First-principles data

## Li2Co3S4 (C2/c)
r2SCAN results
ΔEf: -0.74 eV per atom